Computed values

LiMg2PCl2 (P-3m1) by r²SCAN+rVV10 => ρ_calc 2.02 g cm⁻³, atomization energy per atom 3.47 eV/atom
fcc Hg (Fm-3m) by r2SCAN meta-GGA => ρ_calc 12.10 g cm⁻³, atomization energy per atom 0.45 eV/atom, DOS(E_F) 0.31 per eV per atom [experimental value: Hg (solid, R-3m): density = 14.17 g/cm³ (234.3 K, solid at melting point), cohesive energy = 0.69 eV per atom]
La2O2(CO3) (C2) by r²SCAN+rVV10 => ρ_calc 5.44 g cm⁻³, atomization energy per atom 6.85 eV/atom
BaFe2SbO6 (P2_1/m) by r2SCAN meta-GGA => ρ_calc 5.10 g cm⁻³, decomposition energy ΔE_d (compound minus competing phases) 92 meV/atom, atomization energy per atom 5.00 eV/atom
Ti4BeSi3 (I4/mcm) by r2SCAN meta-GGA => ρ_calc 4.16 g cm⁻³, decomposition energy ΔE_d (compound minus competing phases) 113 meV/atom, atomization energy per atom 5.19 eV/atom, DOS(E_F) 0.62 per eV per atom
AlHTe (I2_12_12_1) by r2SCAN meta-GGA => ρ_calc 3.46 g cm⁻³, atomization energy per atom 2.93 eV/atom
KLi5Se3 (Amm2) by r²SCAN+rVV10 => ρ_calc 2.86 g cm⁻³, atomization energy per atom 3.29 eV/atom
ilmenite-type MnGeO3 by r²SCAN+U => ρ_calc 5.57 g cm⁻³, decomposition energy ΔE_d (compound minus competing phases) -13 meV/atom [experimental value: MnGeO3 (orthopyroxene, Pbca): density = 4.777 g/cm³ (calculated from lattice constants, X-ray diffraction)]
LiY2B6 (P2/m) by r2SCAN meta-GGA => ρ_calc 4.22 g cm⁻³, decomposition energy ΔE_d (compound minus competing phases) 87 meV/atom, atomization energy per atom 5.72 eV/atom, DOS(E_F) 0.27 per eV per atom
LiSrBi2Br (P4/nmm) by DFT (PBEsol) => ρ_calc 6.94 g cm⁻³, DOS(E_F) 0.32 per eV per atom
ScNiAl6 (R-3m) by r2SCAN meta-GGA => ρ_calc 3.02 g cm⁻³, atomization energy per atom 3.93 eV/atom, DOS(E_F) 0.43 per eV per atom
ScHf2Ti5N8 (I4/mmm) by r2SCAN meta-GGA => ρ_calc 7.59 g cm⁻³, decomposition energy ΔE_d (compound minus competing phases) 40 meV/atom, atomization energy per atom 6.85 eV/atom, DOS(E_F) 0.42 per eV per atom
YInN2 (P4/mmm) by r2SCAN meta-GGA => ρ_calc 6.979 g cm⁻³, average distance from each atom to its closest neighbor 2.396 Å, average distance d_avg from Y to the 6 nearest atoms 2.398 Å, average distance d_avg from In to the 6 nearest atoms 2.398 Å
Ra3Pd2PtCd3 (P-62m) by DFT (PBE) => ρ_calc 8.99 g cm⁻³, atomization energy per atom 2.58 eV/atom, DOS(E_F) 0.33 per eV per atom
Cd2BeSeTe2 (I-4m2) by DFT (PBEsol) => ρ_calc 5.623 g cm⁻³, average distance from each atom to its closest neighbor 2.559 Å, a-axis lattice constant 4.242 Å, c 18.65 Å, average distance from the Be site to its 4 nearest neighbors 2.485 Å
C4S4F6 (P-1) by r²SCAN+D4 => ρ_calc 2.09 g cm⁻³, decomposition energy ΔE_d (compound minus competing phases) 263 meV/atom
GdAl2Ge2 (P-3m1) by DFT (PBE) => ρ_calc 5.53 g cm⁻³, decomposition energy ΔE_d (compound minus competing phases) -19 meV/atom, atomization energy per atom 4.04 eV/atom, DOS(E_F) 0.44 per eV per atom
Hg3ZnSeSTe2 (Cm) by DFT (PBEsol) => ρ_calc 7.441 g cm⁻³, average distance from each atom to its closest neighbor 2.565 Å, a-axis lattice constant 14.48 Å, lattice parameter b 4.311 Å, c 7.509 Å, lattice parameter β (conventional cell) 100.3 °
LaCuSe2 (P2_1/c) by r²SCAN+rVV10 => ρ_calc 6.52 g cm⁻³, decomposition energy ΔE_d (compound minus competing phases) -13 meV/atom, atomization energy per atom 4.99 eV/atom [experimental value: density = 6.65 g/cm³ (monoclinic, X-ray)]
VMoB3 (Cmcm) by r2SCAN meta-GGA => ρ_calc 6.76 g cm⁻³, decomposition energy ΔE_d (compound minus competing phases) 16 meV/atom, atomization energy per atom 6.43 eV/atom, DOS(E_F) 0.38 per eV per atom
LaEuHf3N5 (R3m) by r2SCAN meta-GGA => ρ_calc 11.03 g cm⁻³, decomposition energy ΔE_d (compound minus competing phases) 2 meV/atom, atomization energy per atom 6.72 eV/atom, DOS(E_F) 0.27 per eV per atom
TaNi6Al (P4/mmm) by r2SCAN meta-GGA => ρ_calc 10.15 g cm⁻³, atomization energy per atom 5.35 eV/atom, DOS(E_F) 0.131 per eV per atom
Fe2O3 (C2/c) by DFT (PBE) => ρ_calc 3.06 g cm⁻³, decomposition energy ΔE_d (compound minus competing phases) 26 meV/atom, atomization energy per atom 5.10 eV/atom [experimental value: Fe2O3 (rhombohedral, R-3c): cohesive energy = 4.97 eV per atom (atomization enthalpy at 298 K, thermochemical cycle); Fe2O3 (α, R-3c): density = 5.24 g/cm³ (mineral)]
MgAuIn (F-43m) by r2SCAN meta-GGA => ρ_calc 8.31 g cm⁻³, atomization energy per atom 2.97 eV/atom, DOS(E_F) 0.38 per eV per atom